| Crystal | Space group | System | Theory | Remark | Result |
|---|---|---|---|---|---|
| zinc-blende cadmium sulfide | - | oxygen interstitial (O_i) | r2SCAN, against HSE06's band edges | - | donor ionization energy ΔE_D from the conduction band edge 1.41 eV; acceptor level above the VBM 2.00 eV; deepest defect level measured from the nearest band edge 0.70 eV |
| Bi4As2S3 | P-3m1, no. 164 | arsenic self-interstitial (As_i) | a hydrogen-like model (on r2SCAN+rVV10's band mass) | a hydrogen-like estimate | donor ionization energy ΔE_D from the conduction band edge 0.00 eV; deepest defect level measured from the nearest band edge 0.01 eV |
| gamma-orthorhombic boron | - | beryllium at a substitutional site (Be_B) | r2SCAN, against HSE06's band edges | - | donor ionization energy ΔE_D from the conduction band edge 1.48 eV; deepest defect level measured from the nearest band edge 0.99 eV; dopant acceptor ionisation energy from the valence-band edge 1.23 eV |
| Cu2ZnSnSe2S2 | Fmm2, no. 42 | zinc self-interstitial (Zn_i) | r2SCAN, against HSE06's band edges | - | donor ionization energy ΔE_D from the conduction band edge 0.21 eV; deepest defect level measured from the nearest band edge 0.21 eV |